Simulation summary

formula  space group  theory  result
Nb₃In  Pm3̄n  GGA-PBEsol  unit cell volume (8 atoms) 145.3 Å³
Mn₂PdBi₂  C2/m  r2SCAN+rVV10  unit cell volume 423.8 Å³; number of atoms in the cell 20
MoIr7  Fm-3m  r²SCAN  unit cell volume 457.3 Å³; number of formula units Z 4; volume per atom 14.29 Å³
TiW₃Si₂  Pmn2₁  r²SCAN  conventional cell volume (12 atoms) 178.6 Å³
SnPb₃Ge₄  Pmm2  GGA-PBE  unit cell volume 262.7 Å³; number of formula units Z 1
V2NiPt5  P4/mmm  r²SCAN  unit cell volume 113.8 Å³; number of atoms in the cell 8
bcc Au  -  RPBE+D3  cell volume V (2 atoms) 37.10 Å³
La₂Ni₂O₅  C2/c  r²SCAN  cell volume V (36 atoms) 454.0 Å³
SrZnGa₂S₅  P2₁2₁2₁  r²SCAN  cell volume 810.0 Å³; number of atoms in the cell 36
In₂BAlAs₄  R3m  GGA-PBEsol  cell volume V (hexagonal axes, Z = 3) 554.1 Å³; volume per atom 23.09 Å³
LaH₃  P6₃/mmc  GGA-PBEsol  unit-cell volume (Z = 2) 95.11 Å³
HfTa2Nb3Ga2  Pmm2  r²SCAN  cell volume 140.8 Å³; number of atoms in the cell 8
MgY₂Au  P4/mmm  GGA-PBEsol  unit cell volume (Z = 1) 96.37 Å³; volume per atom 24.09 Å³
PdSb2  Pa-3  PET-OMat-S (machine-learned potential)  cell volume V 283.5 Å³; number of formula units Z 4; volume per atom 23.63 Å³
Li₂TiN₂  P3̄m1  r²SCAN  cell volume V 43.70 Å³; number of atoms in the cell 5
Ag₃AsO₄  P4̄3n  HSE  conventional cell volume (16 atoms) 237.2 Å³; volume per atom 14.82 Å³